Simulation summary

According to r2SCAN+rVV10, SeOF2 (seleninyl fluoride) (Pca21, #29) has an elastic tensor component C44 of 9.4 GPa, an elastic tensor component C55 of 13.7 GPa and an elastic tensor component C66 of 3.0 GPa.
According to r2SCAN+rVV10, C10H16CaCuO10 (P-1, #2) has an elastic tensor component C45 of -0.9 GPa, an elastic tensor component C46 of 3.3 GPa and an elastic tensor component C56 of 2.8 GPa.
According to DFT-r2SCAN, ZnBeSe2 (Pna21) has an elastic tensor component C11 of 128 GPa, an elastic tensor component C12 of 49.1 GPa, an elastic tensor component C13 of 33.7 GPa, an elastic tensor component C22 of 131 GPa, an elastic tensor component C23 of 35.2 GPa and an elastic tensor component C33 of 153 GPa.
At the DFT-r2SCAN level, BaRh2Si9 (C2/c, #15) shows an elastic tensor component C11 of 224 GPa, an elastic tensor component C12 of 64.7 GPa, an elastic tensor component C13 of 69.8 GPa, an elastic tensor component C22 of 220 GPa, an elastic tensor component C23 of 61.2 GPa and an elastic tensor component C33 of 239 GPa.
According to DFT-r2SCAN, ZnP2O6 (zinc metaphosphate) (Cc, #9) has an elastic tensor component C44 of 9.6 GPa, an elastic tensor component C55 of 28.0 GPa, an elastic tensor component C66 of 13.2 GPa, an elastic tensor component C15 of -4.4 GPa, an elastic tensor component C25 of 2.4 GPa and an elastic tensor component C35 of -4.4 GPa.
At the r2SCAN+rVV10 level, LiTlHPO3 (C2, #5) shows an elastic tensor component C11 of 32.2 GPa, an elastic tensor component C12 of 22.0 GPa, an elastic tensor component C13 of 22.0 GPa, an elastic tensor component C22 of 60.2 GPa, an elastic tensor component C23 of 26.0 GPa and an elastic tensor component C33 of 59.4 GPa.
According to DFT-r2SCAN, SrCa2Pd2 (P4/mbm, #127) has an elastic tensor component C11 of 65.0 GPa, an elastic tensor component C12 of 31.5 GPa, an elastic tensor component C13 of 30.4 GPa, an elastic tensor component C33 of 54.6 GPa, an elastic tensor component C44 of 23.0 GPa and an elastic tensor component C66 of 22.1 GPa.
At the DFT-r2SCAN level, K4P2Se6·4H2O (Cmce) shows an elastic tensor component C11 of 32.6 GPa, an elastic tensor component C12 of 12.2 GPa, an elastic tensor component C13 of 21.8 GPa, an elastic tensor component C22 of 33.2 GPa, an elastic tensor component C23 of 7.7 GPa and an elastic tensor component C33 of 32.1 GPa.